Computed values

TiMnRuRh [F-43m] by r2SCAN meta-GGA => real part of the relative permittivity at 633 nm 9.9, imaginary part of the dielectric function at 633 nm 30
TiAgPS₅ [#2] by r2SCAN+rVV10 => Bader partial charge averaged over Ag sites 0.43 e, Bader partial charge averaged over Ti sites 1.83 e, Bader partial charge averaged over P sites 1.67 e, Bader partial charge averaged over S sites -0.79 e
V₂CP MAX phase, (0001) slab, top layer P, then V by r2SCAN meta-GGA => WF 6.3 eV
Na₂In intermetallic [#20] by r2SCAN meta-GGA => average QTAIM atomic volume of Na 13.4 Å³, average QTAIM atomic volume of In 61.1 Å³
C₂₄H₂₀Cl₂O₂ [#2] by HSE06 hybrid DFT => computed E_g 3.4 eV
KCu6O8 [P42/nmc] by r2SCAN meta-GGA => volumetric mass density 3.37 g/cm3, cohesive energy (E_coh) 3.83 eV atom⁻¹, DOS at E_F 0.23 per eV per atom
bixbyite In₂O₃, Ge_In–Ti_In center by PBE0 => E_bind (energy cost of separating the pair) for Ge_In⁺ + Ti_In⁺ -> (Ge_In–Ti_In)²⁺ -0.32 eV
Sr3MoO6 [P21/c], (001) surface, ending in O over 2 Sr, from the bulk band edges by r2SCAN meta-GGA => surface ionization energy 4.7 eV
LiGeVO4 [Imma] by r2SCAN+U => net magnetization 0.0 μ_B/atom
amorphous Ge₂₇S₂₁Se₂₆Te₂₆ by r2SCAN+rVV10 (remark: a learned potential made the glass) => Born effective charge averaged over Ge atoms 2.48 e, Born effective charge averaged over S atoms -1.59 e, Born effective charge averaged over Se atoms -1.23 e, Born effective charge averaged over Te atoms -0.08 e
Ti₂WO₆ (titanium tungsten oxide) [#12] by r2SCAN+U => N_v at 300 K 9.9e+18 cm^-3, VB1–VB2 splitting in the spin channel of the VBM 0.80 eV, E_VBM − E_VBM(opposite spin) 2.22 eV
Sn₃S₃Se₂Te [#156] by rev-vdW-DF2 => cell volume per atom 26 Å³/atom
HfAu₂ intermetallic [#139] by r2SCAN meta-GGA => absorptive part ε_2 of the interband dielectric function averaged from 800 to 2500 nm 22
bilayer NbTe₂Br₂ by r2SCAN+rVV10 (remark: this method failed a lab check: work of separation) => work of separation 0.242 J m-2
HfTiO₄ (hafnium titanium oxide) [#18] by r2SCAN meta-GGA => vibrational free energy at 50 K 69 meV atom⁻¹, vibrational free energy at 100 K 67 meV atom⁻¹, vibrational free energy at 200 K 59 meV atom⁻¹, vibrational free energy at 298 K 44 meV atom⁻¹, vibrational free energy at 600 K -38 meV atom⁻¹, vibrational free energy at 1000 K -202 meV atom⁻¹
BaNiO₂ (barium nickel oxide) [#63], Vac_Ni, in the growth environment that most promotes this defect by r2SCAN with HSE06 band edges (remark: further charges may be stable) => defect formation energy ΔH_D,q (q = -1, E_F = E_V) 2.19 eV, defect formation energy ΔH_D,q (q = -2, E_F = E_V) 2.66 eV
amorphous Ta₀.₅₇La₀.₄₃O₂.₀₇ by r2SCAN+rVV10 (remark: a learned potential made the glass) => gravimetric density 7.246 g/cm3, E-modulus 81.495 GPa, mean cationic coordination number ⟨CN⟩ 6.526, average bond distance 2.242 Å, formation energy -3.392 eV atom⁻¹
TiNiIr intermetallic [#194] by r2SCAN meta-GGA => real part of the relative permittivity at 633 nm 12, imaginary part of the dielectric function at 633 nm 25
MgCdSb₂ (magnesium cadmium antimonide) [#160] by r2SCAN+rVV10 => volumetric mass density 4.88 g/cm3, cohesive energy (E_coh) 2.28 eV atom⁻¹, DOS at E_F 0.192 per eV per atom
Pd₁₂AlSn₃ intermetallic [#123] by r2SCAN meta-GGA => imaginary part of the interband dielectric function at 0.5 eV 39, imaginary part of the interband dielectric function at 0.75 eV 32, imaginary part of the interband dielectric function at 1 eV 35, imaginary part of the interband dielectric function at 1.25 eV 47, imaginary part of the interband dielectric function at 1.5 eV 51, imaginary part of the interband dielectric function at 2 eV 32
Hf₄V₂Al₃C₃ (hafnium vanadium aluminum carbide) [#15] by r2SCAN meta-GGA => density of states at the Fermi level with spin-orbit coupling 0.34 per eV per atom, cohesive energy including spin-orbit coupling 6.26 eV atom⁻¹
P6₃mc ZnO(112̄0)/Pbcn CaNb₂O₆(100) junction by r2SCAN+rVV10 => work of separation 1.38 J m-2, smallest cross-interface atomic separation 2.02 Å, dipole potential step across the interface 3.69 eV
In₄P₂AsSb [#156] by WC => lowest zone-center optical phonon frequency (negative if imaginary) 29.14 1/cm
K₂U₂TiS₆ (potassium uranium titanium sulfide) [#12] by r2SCAN+rVV10 => net magnetization 0.5 μ_B/atom
Y₅Ni₂Au₂ intermetallic [#64] by r2SCAN meta-GGA => N(E_F) 0.68 per eV per atom
C₂₈H₂₆Cu₂N₆S₄ [#2] by r2SCAN+rVV10 => EFG tensor eigenvalue V_zz for Cu -4.26 ×10²¹ V/m², η of the EFG at Cu 0.56, magnitude of e²qQ/h at the Cu site 22.7 MHz, highest nuclear quadrupole resonance frequency of copper 11.9 MHz
Ti2Ni2AlSb [I-42d] by r2SCAN+SOC (remark: The undoped crystal's own electrons and holes change the coefficient by 10 μV/K or more up to 10¹⁹ per cm³ at 600 K and up to 10²⁰ at 900 K, and the second set's often at heavier doping and lower temperature too. Those values, of which some even have their sign reversed, hang on the gap, and on giving electrons and holes the same relaxation time. HSE06 gives these bands a gap of 0.79 eV) => σ_aa/τ at zero doping and T = 600 K 0.030 ×10¹⁸ per Ω m s, σ_aa/τ at zero doping and T = 900 K 0.47 ×10¹⁸ per Ω m s, undoped electrical conductivity over relaxation time along the c axis at 600 K 0.027 ×10¹⁸ per Ω m s, undoped electrical conductivity over relaxation time along the c axis at 900 K 0.41 ×10¹⁸ per Ω m s
Cs3Tl2NpSe6 [C2/m] by r2SCAN+rVV10 => formation energy per atom -1.1 eV atom⁻¹
Eu₂Te₄O₁₁ [#15] by r2SCAN shifted to the HSE06 gap => computed absorption onset relative to the band gap 0.01 eV, direct optical absorption onset E_onset at 10 μm⁻¹ 2.71 eV, absorption coefficient at 589 nm from direct transitions 0.00 per μm, ideal solar cell efficiency for a 0.5 μm thick absorber with direct absorption only 10.2 %
LaSc₂Zr intermetallic [#47] by r2SCAN meta-GGA => bare intraband plasma frequency ħω_p 3.49 eV, lowest of the three principal unscreened plasma energies 2.73 eV, lowest plasmon energy ħω_pl 12.83 eV, LSPR quality factor −ε′/ε″ (λ = 633 nm) 0.32, solar energy absorption of an opaque layer 37 %, T_vis of a 10 nm film 25 %
Zr₃Ni₂RhZn₃ intermetallic [#189] by r2SCAN meta-GGA => magnitude of e²qQ/h at the Zn site 8.75 MHz, highest nuclear quadrupole resonance frequency of zinc 2.63 MHz
BaCa₂MoN₄ (barium calcium molybdenum nitride) [#61] by r2SCAN meta-GGA => energy separation between the two highest valence bands 0.00 eV